Calculated properties

According to r²SCAN, CoLiP (No. 62) has a unit cell volume of 141.4 Å³, a number of formula units Z of 4 and a volume per atom of 11.78 Å³.
At the OFR2 level, ZrVCN (No. 99) shows a unit cell volume (8 atoms) of 86.29 Å³.
According to r²SCAN, ordered Mg0.4Zn0.6Pt (No. 47) has a unit-cell volume (10 atoms) of 146.3 Å³.
According to PET-OMat-S (machine-learned potential), SrSi2 (No. 164) has a conventional cell volume of 70.76 Å³ and a number of formula units Z of 1.
According to r²SCAN, Cu3Te (No. 221) has a volume of the unit cell of 59.73 Å³ and a number of atoms in the cell of 4.
At the PET-OMat-S (machine-learned potential) level, BiTe3 (No. 160) shows a conventional cell volume (hexagonal axes) of 398.1 Å³, a number of formula units Z of 3 and a volume per atom of 33.17 Å³.
At the HSE06+D3 level, Sb2SeS2 (No. 166) shows a cell volume (hexagonal axes) of 357.8 Å³ and a number of formula units Z of 3.
According to SevenNet-l3i5 (machine-learned potential), GeBi2Se2Te2 (No. 166) (remark: doubtful: it relaxed to a cell whose proportions differ from the given one's by over 8%) has a unit cell volume (hexagonal axes, Z = 3) of 630.0 Å³ and a volume per atom of 30.00 Å³.
According to r²SCAN, NpFr3F7 (No. 8) has a conventional cell volume (22 atoms) of 566.1 Å³.
At the GGA-PBE level, rock-salt SnSe (Fm-3m) shows a unit cell volume (8 atoms) of 221.2 Å³.
At the HSE level, BaCaPd (P21/m) shows a cell volume V of 230.1 Å³ and a number of atoms in the cell of 6.
According to GGA-PBEsol, SrAg4Ge2 (Cmmm) has a volume of the unit cell of 275.5 Å³ and a number of formula units Z of 2.
According to AM05, clausthalite (PbSe) has a unit cell volume (8 atoms) of 233.7 Å³.
According to rVV10, Hf3SeS4Te (No. 1) has a cell volume (9 atoms) of 227.3 Å³.
According to r²SCAN, Zn8IrCu3 (No. 221) has a unit-cell volume of 189.1 Å³ and a number of formula units Z of 1.
At the r²SCAN level, Pb2C (No. 225) shows a unit cell volume (12 atoms) of 281.9 Å³ and a volume per atom of 23.50 Å³.
At the r²SCAN level, CoSc2 (No. 140) shows a unit cell volume of 224.9 Å³, a number of atoms in the cell of 12 and a volume per atom of 18.74 Å³.
At the r²SCAN level, ZrTc2 (P63/mmc) shows a cell volume (12 atoms) of 204.0 Å³.
According to rMS-RPBEl, AuPtAl2Ba (No. 107) has a unit cell volume of 224.4 Å³, a number of atoms in the cell of 10 and a volume per atom of 22.44 Å³.
At the r²SCAN+rVV10 level, PbTe2 (No. 140) shows a volume of the conventional unit cell (12 atoms) of 396.4 Å³ and a volume per atom of 33.03 Å³.
According to GGA-PBE, Na2ZnTe2 (P21/c) has a unit cell volume (20 atoms) of 610.0 Å³ and a volume per atom of 30.50 Å³.
According to MACE-MPA-0 (machine-learned potential), NbVBa2O6 (No. 123) has a unit cell volume (Z = 1) of 140.3 Å³.
At the GGA-PBEsol level, Ni2GeSi (No. 26) shows a cell volume V of 99.68 Å³ and a number of formula units Z of 2.
At the r²SCAN+U+rVV10 level, Ti2I2BrCl (No. 31) shows a unit-cell volume of 363.1 Å³ and a number of atoms in the cell of 12.